According to r2SCAN with HSE06 band edges, a Na_i center in cubic NaYRuH6 (space group F-43m, No. 216) has a trap level Et − Ev (+1/0) of 3.88 eV and a trap depth Ec − Et (+1/0) of 0.06 eV. According to r2SCAN, the Nb_Hf–Mg_Hf complex in monoclinic HfO2 (space group P21/c, No. 14) has a trap level Et − Ev (-1/-2) of 3.65 eV and a trap level Et − Ev (-2/-3) of 4.24 eV. At the r2SCAN with HSE06 band edges level, a Si_Al center in triclinic ordered Ga1.75Al0.25O3 (space group P-1, No. 2) shows a trap level Et − Ev (+1/0) of 4.34 eV and a trap depth Ec − Et (+1/0) of 0.03 eV. According to HSE06, a H_i center in trigonal Ca3Cu2Zn2As4 (space group P-3m1, No. 164) has a trap level Et − Ev (0/-1) of 0.00 eV and a trap depth Ec − Et (0/-1) of 0.67 eV. According to r2SCAN with HSE06 band edges, a K_Ba center in triclinic BaY2Si2O7F2 (space group P-1, No. 2) (remark: further charges may be stable) has a trap level Et − Ev (0/-1) of 1.36 eV and a trap depth Ec − Et (0/-1) of 5.57 eV. According to r2SCAN+rVV10 with HSE06 band edges, a N_Te center in tetragonal AgCuCdSiTe4 (space group I-4, No. 82) has a trap level Et − Ev (0/-1) of 0.04 eV and a trap depth Ec − Et (0/-1) of 1.13 eV. At the r2SCAN+rVV10 with HSE06 band edges level, a F_S center in monoclinic ordered AgInSe0.5S1.5 (space group C2, No. 5) (Wyckoff 2b, (x, y, z) = (0, 0.25, 0.5)) (remark: further charges may be stable) shows a trap level Et − Ev (+1/-1) of 1.26 eV and a trap depth Ec − Et (+1/-1) of 0.09 eV. According to HSE06, a F_O center in monoclinic CuGaOS (space group P21/c, No. 14) has a trap level Et − Ev (+1/-1) of 0.83 eV and a trap depth Ec − Et (+1/-1) of 0.51 eV. According to DD-RSH-CAM, a Cd_Te center in orthorhombic ordered Mg0.5Cd0.5Te (space group Pmc21, No. 26) has a trap level Et − Ev (-1/-2) of 2.91 eV and a trap depth Ec − Et (-1/-2) of 0.05 eV. According to HSE06, a v_Se center in monoclinic AsSe2 (space group C2, No. 5) (on the 4c site with fractional coordinates (0.03, 0.28, 0.93)) (remark: further charges may be stable; From another starting structure this defect rearranged the whole cell, so a lower form exists, its energies are upper limits, and its levels may be wrong) has a trap level Et − Ev (+2/0) of 0.23 eV, a trap depth Ec − Et (+2/0) of 1.54 eV, a trap level Et − Ev (0/-2) of 1.44 eV and a trap depth Ec − Et (0/-2) of 0.33 eV. At the r2SCAN level, the Ti_Mo–O_S complex in 2H-MoS2 shows a trap level Et − Ev (0/-1) of 0.13 eV and a trap level Et − Ev (-1/-2) of 0.50 eV. At the HSE06 level, the Si_Hf–F_O complex in tetragonal HfSiO4 (space group I41/amd, No. 141) shows a trap level Et − Ev (+2/+1) of 0.39 eV, a trap depth Ec − Et (+2/+1) of 6.85 eV, a trap level Et − Ev (+1/0) of 4.62 eV, a trap depth Ec − Et (+1/0) of 2.62 eV, a trap level Et − Ev (0/-1) of 5.08 eV and a trap depth Ec − Et (0/-1) of 2.16 eV.